First-principles data

hexagonal PtTiGe (space group P-6m2) was studied in PBEsol+DMFT, where its electronic heat capacity coefficient γ equals 4.353 mJ/(mol K²).

Within PBEsol+DMFT, MoCoPt2 (space group P4/mmm) is found to have an electronic heat capacity coefficient γ of 23.912 mJ/(mol K²).

Pt4Co4Ge (space group I4/mmm) was studied in PBEsol+DMFT, where its electronic heat capacity coefficient γ equals 137.88 mJ/(mol K²).

Within PBEsol+DMFT, orthorhombic Sn₂Co₄LuLa₃ (space group Amm2) (P = 3 GPa) is found to have an electronic heat capacity coefficient γ of 31.80 mJ/(mol K²).

tetragonal SnCo₂Ti (space group P4/mmm) was studied in PBEsol+DMFT, where its electronic heat capacity coefficient γ equals 26.448 mJ/(mol K²).

Within PBEsol+DMFT, monoclinic Al₆Nb (space group C2/m) is found to have an electronic heat capacity coefficient γ of 8.211 mJ/(mol K²).

rhombohedral Zn₅Co (space group R32) was studied in PBEsol+DMFT, where its electronic heat capacity coefficient γ equals 6.858 mJ/(mol K²).

Within PBEsol+DMFT, tetragonal Cu₄AlRh (space group P4/mmm) is found to have an electronic heat capacity coefficient γ of 6.714 mJ/(mol K²).

Within PBEsol+DMFT, orthorhombic PtNiW₂ (space group Pmmm) is found to have an electronic heat capacity coefficient γ of 7.384 mJ/(mol K²).

Within PBEsol+DMFT, rhombohedral MoVS₂Se₂ (space group R3m) (-1.6% isotropic strain within the (0001) plane) is found to have an electronic heat capacity coefficient γ of 12.906 mJ/(mol K²).

Within PBEsol+DMFT, hexagonal W₂FeMnP₄ (space group P-6m2) ((2,2) superlattice) is found to have an electronic heat capacity coefficient γ of 30.512 mJ/(mol K²).

T′-lanthanum cuprate (La2CuO4) (space group I4/mmm) (-0.75% isotropic strain within the (100) plane) was studied in PBEsol+DMFT, where its electronic heat capacity coefficient γ equals 2.681 mJ/(mol K²).

Within PBEsol+DMFT, the (110) facet of tetragonal Mn₅Ta₄Ti (space group P4/mmm) (d_slab = 4.3 Å) is found to have an electronic heat capacity coefficient γ of 82.68 mJ/(mol K²).

Within PBEsol+DMFT, hexagonal VZrB₄ (space group P6/mmm) ((2,2) superlattice) is found to have an electronic heat capacity coefficient γ of 3.858 mJ/(mol K²).

Within PBEsol+DMFT, trigonal TiWC (space group P-3m1) is found to have an electronic heat capacity coefficient γ of 4.911 mJ/(mol K²).

Within PBEsol+DMFT, hexagonal NiCo₃ (space group P-6m2) (P = 16 GPa) is found to have an electronic heat capacity coefficient γ of 45.56 mJ/(mol K²).